We ran rVV10 on SrAu2AgGe (#44) and found that its unit cell volume (10 atoms) is 234.7 Å³ and its volume per atom is 23.47 Å³.
When LaRh2Si2 (I4/mmm) is calculated with MACE-MPA-0 (machine-learned potential), the unit cell volume is 178.1 Å³ and the number of atoms in the cell is 10.
When TaCl3 (#12) is calculated with B3LYP (remark: it relaxed far from the starting structure), the unit cell volume is 651.4 Å³, the number of formula units Z is 4 and the volume per atom is 40.71 Å³.
We ran MACE-MPA-0 (machine-learned potential) on Sr2HfRuO6 (#123) and found that its unit-cell volume (10 atoms) is 134.6 Å³.
When W3MoS4O4 (#6) is calculated with rVV10, the unit cell volume is 181.1 Å³, the number of formula units Z is 1 and the volume per atom is 15.09 Å³.
We ran hybrid DFT (HSE06) on Ca2HfZrO6 (#12) and found that its cell volume is 251.1 Å³, its number of atoms in the cell is 20 and its volume per atom is 12.55 Å³.
When W3ReSSe7 (#156) is calculated with GFN1-xTB (tight binding) (remark: doubtful: it relaxed to a cell whose proportions differ from the given one's by over 8%), the unit cell volume is 223.9 Å³ and the number of atoms in the cell is 12.
We ran AM05 on WPt2 (Immm) and found that its unit cell volume is 89.20 Å³ and its number of atoms in the cell is 6.